Computed values

| Compound | Space group | Functional | Result |
|---|---|---|---|
| NbTiN2 | R3m | GGA-PBE | unit cell volume (hexagonal axes, 12 atoms) 155.0 Å³; volume per atom 12.92 Å³ |
| tetragonal Ca3O2Se | #139 | vdW-DF-cx | conventional cell volume 220.2 Å³; number of atoms in the cell 12 |
| orthorhombic Sc3GeSe2 | #71 | MACE-MPA-0 (machine-learned potential) | cell volume V 248.4 Å³; number of atoms in the cell 12 |
| tetragonal Ca8SnGeP2 | #139 | r²SCAN | unit cell volume 711.2 Å³; number of formula units Z 2 |
| rhombohedral tantalum niobium vanadium carbide Ta2NbVC3 | #160 | GGA-PBEsol | volume of the conventional unit cell (hexagonal axes) 243.3 Å³; number of formula units Z 3 |
| Mg3Cu7Zn2 | R-3m | r²SCAN | unit cell volume (hexagonal axes, Z = 3) 510.1 Å³ |
| tetragonal Ba3O(CO4) | #140 | r²SCAN | unit cell volume (36 atoms) 554.8 Å³ |
| orthorhombic NaLiMg3Sn2 intermetallic | #46 | r²SCAN | volume of the unit cell (28 atoms) 661.6 Å³; volume per atom 23.63 Å³ |
| tetragonal TaNb2Mo2Rh intermetallic | #107 | HSE | conventional cell volume (Z = 4) 390.9 Å³ |
| monoclinic Li12Cl9I2Br | #12 | MACE-MPA-0 (machine-learned potential) | unit cell volume (48 atoms) 924.7 Å³ |
| Cs4InBr6 | P4/mnc | r²SCAN+rVV10 | volume of the conventional unit cell 874.9 Å³; number of formula units Z 2 |
| orthorhombic lanthanum iron boride LaFe2B2 | #70 | GGA-PBE | volume of the conventional unit cell (40 atoms) 524.4 Å³ |
| orthorhombic tantalum niobium arsenide TaNbAs2 | #44 | GGA-PBEsol | unit cell volume (8 atoms) 136.9 Å³ |
| MgZnSe2 | Pmn21 | r²SCAN | cell volume 181.2 Å³; number of atoms in the cell 8 |
| CsVOBrCl3 | P1 | GGA-PBEsol | unit cell volume 196.6 Å³; number of formula units Z 1 |
| cubic silver tungsten oxide AgWO3 | #221 | GGA-PBEsol | unit cell volume 59.08 Å³; number of formula units Z 1; volume per atom 11.82 Å³ |
| orthorhombic tantalum cobalt germanide TaCoGe | #62 | GGA-PBEsol | volume of the unit cell 163.6 Å³; number of atoms in the cell 12 |
| CdO | I4/m | PBEsol+D3(BJ) | conventional cell volume 303.9 Å³; number of atoms in the cell 16; volume per atom 18.99 Å³ |
| Y3TlP4 | Pm-3m | GGA-PBEsol | cell volume (Z = 1) 178.6 Å³; volume per atom 22.32 Å³ |
| trigonal GeBiSb3S7 | #156 | DFT-LDA | cell volume V (Z = 1) 268.5 Å³; volume per atom 22.38 Å³ |
| tetragonal Sc2TiFeRu4 intermetallic | #141 | r²SCAN | conventional cell volume (Z = 4) 477.1 Å³; volume per atom 14.91 Å³ |
| RbKPdBr4 | Pmmm | GGA-PBEsol | unit cell volume (Z = 1) 243.0 Å³ |
| Y6Ru8BiSb | P2/m | r²SCAN | cell volume (Z = 1) 301.3 Å³ |
| monoclinic palladium platinum germanide Pd3PtGe | #6 | GGA-PBEsol | unit cell volume (Z = 1) 77.78 Å³; volume per atom 15.56 Å³ |